Ba$_3$SrBiSb [Imm2]; DFT-PBEsol; unit cell volume: 498.1 Å³; number of formula units Z: 2; volume per atom: 41.51 Å³
V$_2$OF$_4$ [C2/c]; DFT-r2SCAN; unit cell volume (28 atoms): 325.8 Å³
La4SnTe4 [C2/m]; DFT-r2SCAN; unit cell volume: 707.8 Å³; number of formula units Z: 2
rock-salt LaS; r²SCAN+rVV10; unit cell volume: 202.0 Å³; number of atoms in the cell: 8; volume per atom: 25.25 Å³
CuAu-ordered AlGaAs$_2$; GFN1-xTB (tight binding); unit cell volume (4 atoms): 91.21 Å³
Zn$_2$Mo$_3$O$_8$ [R-3m]; r²SCAN+U; unit cell volume (hexagonal axes, Z = 3): 473.1 Å³
ZnBeO$_2$ [Pna2$_1$]; DFT-HSE06; unit cell volume (16 atoms): 144.3 Å³
BaSrHfSnO6 [Pmmm]; MACE-MPA-0 (machine-learned potential); unit cell volume: 143.6 Å³; number of formula units Z: 1
HfZr$_3$S$_8$ [P-43m]; AM05; unit cell volume: 239.8 Å³; number of formula units Z: 1
RuCoNiAl$_3$ [P4mm]; DFT-PBEsol; unit cell volume: 72.71 Å³; number of formula units Z: 1; volume per atom: 12.12 Å³
InGa [Pm-3m]; SCAN; unit cell volume (2 atoms): 44.54 Å³
BaCaBe$_2$(BO$_3$)$_2$F$_2$ [P-3c1]; DFT-r2SCAN; unit cell volume: 305.5 Å³; number of formula units Z: 2
rhombohedral Ca2LaRuO6 [R-3, rhombohedral]; MACE-MPA-0 (machine-learned potential) (remark: not the ground state); unit cell volume (hexagonal axes, Z = 3): 428.1 Å³
UPt4Ge12 [Im-3]; DFT-r2SCAN; unit cell volume (34 atoms): 641.9 Å³; volume per atom: 18.88 Å³
LaYPtPd [F-43m]; PET-OMat-S (machine-learned potential); unit cell volume: 372.3 Å³; number of formula units Z: 4; volume per atom: 23.27 Å³
CaMg$_8$Ag$_4$ [I4/mmm]; DFT-r2SCAN; unit cell volume: 546.5 Å³; number of atoms in the cell: 26; volume per atom: 21.02 Å³